DFT results

Formula, Space group, Method, Perceptual lightness L*, a* coordinate in CIELAB color space, Colour coordinate b*, Chroma in the CIE L*a*b* colour space
V4Mo3Cr, P4/mmm, r²SCAN, 82, -2, 1, 3
U2SbO2, I4/mmm, r²SCAN, 63, 3, 2, 4
Ba2Pd3SnSb4, P-4m2, r²SCAN+rVV10, 74, 1, 3, 3
SrPd2Sb, R-3m, r²SCAN, 78, -5, 31, 31
BaAg2Al6, P4/mmm, r²SCAN, 89, 0.00, -1, 1
Zr2Ni3, Fdd2, r²SCAN, 81, 0.00, 4, 4
B2 TiRu, -, r²SCAN, 82, 0.00, -3, 3
Hf6FePt2, Amm2, r²SCAN, 78, 1, 1, 1
ReBe2, P6_3/mmc, r²SCAN, 82, -2, 7, 7
Sc4SnSiC2, P-6m2, r²SCAN, 79, -2, 9, 9
MnPd4PtP, P4/mmm, r²SCAN, 81, -1, 5, 5
Hf6Zn5Al, Immm, r²SCAN, 80, 0.00, 1, 1
WMoSn, I4/mmm, r²SCAN, 81, -2, 1, 2
CaMg2In, Pmmn, r²SCAN, 85, 0.00, 1, 1
CaRh4Ge2, P4_2/mnm, r²SCAN, 82, -2, 0.00, 2
LaTi2Pt2, I4/mmm, r²SCAN, 78, 2, 8, 8
Zr6NiTe2, P-62m, r²SCAN, 78, -1, 6, 6
TaPd12Zn3, P4/mmm, r²SCAN, 85, -4, 9, 10
Ti8CN7, Fm-3m, r²SCAN, 74, 25, 36, 43
Y6C2PSe3, C2/m, r²SCAN, 62, -3, 2, 3
CaRh2GaSi, I4mm, r²SCAN, 76, 1, 3, 3
YSc2Ga6, P6/mmm, r²SCAN, 79, -3, -3, 4
NiPt3, Pmmm, r²SCAN, 88, -2, 5, 5
CaLa2Ag2Al7, R-3m, r²SCAN, 83, 0.00, 0.00, 0.00
Y3Zr3TaN8, R-3m, r²SCAN, 41, -2, -23, 23
MgZr2Ga9, P4/mmm, r²SCAN, 86, 1, -1, 2
TaNi2TeSe2, P2_1/m, r²SCAN+rVV10, 68, 0.00, -2, 2
CaPtSi2, Cmcm, r²SCAN, 67, 4, -1, 4
DyBe13, Fm-3c, r²SCAN, 74, -1, 4, 4
Ni3Pt4Si, I4/mmm, r²SCAN, 82, 3, 0.00, 3
Ti6NiP2, P-62m, r²SCAN, 78, 2, 5, 5
Ag5Au6Zn, Cmmm, r²SCAN, 93, -4, 32, 32